Simulation summary

r2SCAN+rVV10 run on BaLa4Sb5 (Immm) finished: resistivity–mean free path product along the worst axis = 45.3 ×10⁻¹⁶ Ω m²
DFT-r2SCAN run on Mg4NiIn (C2/c) finished: resistivity–mean free path product along the worst axis = 19.9 ×10⁻¹⁶ Ω m²
DFT-r2SCAN run on Yb (ytterbium) (P6_3/mmc) finished: resistivity–mean free path product along the worst axis = 27.7 ×10⁻¹⁶ Ω m²
DFT-r2SCAN run on V2RuIr (Cmcm) finished: resistivity–mean free path product along the worst axis = 24.5 ×10⁻¹⁶ Ω m²
DFT-r2SCAN run on V5GeSi2 (I4/mcm) finished: resistivity–mean free path product along the worst axis = 17.7 ×10⁻¹⁶ Ω m²
r2SCAN+rVV10 run on Ba6P2NS (P2_1/c) finished: resistivity–mean free path product along the worst axis = 171 ×10⁻¹⁶ Ω m², transport spin polarisation = 73 %
DFT-r2SCAN run on BaZn2Ge2 (I4/mmm) finished: resistivity–mean free path product along the worst axis = 49.6 ×10⁻¹⁶ Ω m²
DFT-r2SCAN run on Sr3Si5 (Cmcm) finished: resistivity–mean free path product along the worst axis = 38.4 ×10⁻¹⁶ Ω m²
DFT-r2SCAN run on ScVRh4Ga2 (P4/mmm) finished: resistivity–mean free path product along the worst axis = 21.7 ×10⁻¹⁶ Ω m², transport spin polarisation = 19 %
DFT-r2SCAN run on Hf2TiAu (P4/mmm) finished: resistivity–mean free path product along the worst axis = 21.4 ×10⁻¹⁶ Ω m²
DFT-r2SCAN run on Zr6RuZn (I4/mmm) finished: resistivity–mean free path product along the worst axis = 27.3 ×10⁻¹⁶ Ω m²
DFT-r2SCAN run on V5W5Cr2 (C2/m) finished: resistivity–mean free path product along the worst axis = 10.9 ×10⁻¹⁶ Ω m²
DFT-r2SCAN run on Ba2Mg5Zn5 (Pmmm) finished: resistivity–mean free path product along the worst axis = 21.0 ×10⁻¹⁶ Ω m²
DFT-r2SCAN run on ZrMnFe (Amm2) finished: resistivity–mean free path product along the worst axis = 27.1 ×10⁻¹⁶ Ω m², transport spin polarisation = 18 %
DFT-r2SCAN run on Sc3PdGa2AlGe2 (Amm2) finished: resistivity–mean free path product along the worst axis = 28.3 ×10⁻¹⁶ Ω m²
DFT-r2SCAN run on Sc4Pd2ZnIn (R-3m) finished: resistivity–mean free path product along the worst axis = 11.8 ×10⁻¹⁶ Ω m²